trigonal Ba2PdCrO6 (P-3m1); r2SCAN meta-GGA (remark: elastically unstable); crystallographic density Dx 6.20 g/cm3
hexagonal TbCd2 (P6/mmm), neutral Tb vacancy, Tb-rich conditions; r2SCAN meta-GGA; E_f (unrelaxed) 2.24 eV; change in total magnetic moment excluding 4f moments -1.1 Bohr magnetons
K2Pd3Se4 (Fddd), at 300 K; r2SCAN+rVV10; median speed of heat-carrying phonons along the lowest-κ direction 1.1 km/s; median heat-carrier lifetime in the least thermally conductive direction 17 ps
murdochite-type Mg6MnO8; HSE06 hybrid DFT; maximum absolute site-projected moment within Mn spheres 2.67 Bohr magnetons
RbNdSe2 (0001)/cubic GeTe (111) interface; r2SCAN+rVV10 with HSE06 band edges (remark: 4f levels left out); valence band offset Ev(RbNdSe2) − Ev(GeTe) -0.303 eV; conduction band offset Ec(RbNdSe2) − Ec(GeTe) 1.92 eV
Cs4CuAgAs2 (C2/m), at 300 K; r2SCAN+rVV10; median free path of the heat carriers 7.7 nm; median group velocity of heat-carrying phonons 1.5 km/s; κ-weighted median phonon relaxation time 4.8 ps
orthorhombic LiAc2NpS5 (Cmc21); r2SCAN meta-GGA; zz component of the Li electric-field-gradient tensor in its principal axis system 0.145 ×10²¹ V/m²; Li quadrupolar asymmetry parameter ηQ 0.34; Li NQCC (absolute value) 0.141 MHz; highest Li NQR frequency 0.072 MHz
L10 NiCu; r2SCAN + spin-orbit coupling; Ni orbital magnetic moment (spin quantization axis along c) 0.031 Bohr magnetons; Cu orbital magnetic moment (spin quantization axis along c) 0.003 Bohr magnetons; local orbital moment on Ni for spin quantisation along the a axis 0.035 Bohr magnetons; local orbital moment on Cu for spin quantisation along the a axis 0.002 Bohr magnetons
hexagonal Hf2Zr2Al3 (P6/mmm); r2SCAN meta-GGA; rigidity modulus 96.1 GPa; Young's modulus 227 GPa; Poisson's ratio 0.18; crystallographic density Dx 7.61 g/cm3; bulk modulus of elasticity 119 GPa; A^U 0.06
Na5AgCl6 (C2/m); r2SCAN meta-GGA; formation energy relative to the convex hull 3 meV per atom; cohesive energy (E_coh) 3.19 eV/atom; crystallographic density Dx 2.75 g/cm3
GeTe2 (I-42d); Boltzmann equation in r2SCAN+rVV10; relative coherence contribution to the lattice thermal conductivity at room temperature (BTE, r2SCAN) 4.69 %; ratio of maximum to minimum directional lattice thermal conductivity at room temperature from the Boltzmann transport equation with the r2SCAN functional 1.70; minimum over directions of the lattice thermal conductivity κl at room temperature from r2SCAN Boltzmann transport 1.04 W/m-K; mean ratio of phonon line width to phonon frequency at room temperature (DFT-BTE, r2SCAN) 1.60 %; directionally averaged lattice thermal conductivity κL at room temperature from the r2SCAN phonon BTE 1.28 W/m-K
Pt3Sn/ZnTe (001); r2SCAN with HSE06 band edges (remark: this method failed its lab check); barrier height ΦBn 1.09 eV; barrier height ΦBp 0.87 eV
LaMnSi (P4/nmm); r2SCAN meta-GGA; free-carrier plasma frequency 1.17 eV; rms Fermi velocity ⟨v_F²⟩^(1/2) 1.96 ×10⁵ m/s; λ × ρ0 78.3 ×10⁻¹⁶ Ω m²; smallest intraband plasma frequency 1.03 eV; maximum plasma frequency 1.24 eV; electrical resistivity times electron mean free path (ρ·λ) for transport along the best axis 73.5 ×10⁻¹⁶ Ω m²
triclinic C14H40N6O16 (P-1); r2SCAN+rVV10; formation energy relative to the convex hull 101 meV per atom; cohesive energy (E_coh) 4.28 eV/atom; crystallographic density Dx 1.50 g/cm3
Sc3PdN (Cmcm); r2SCAN meta-GGA; μ0M 0.095 T; Fermi-level spin polarization 27 %
orthorhombic BaGa2O3S (Imm2), mobile electrons; r2SCAN + spin-orbit coupling; 300 K Seebeck coefficient when doped to 1e+18 carriers per cubic centimeter -363 μV K⁻¹; 300 K Seebeck coefficient when doped to 1e+19 carriers per cubic centimeter -177 μV K⁻¹; 300 K Seebeck coefficient when doped to 1e+20 carriers per cubic centimeter -52 μV K⁻¹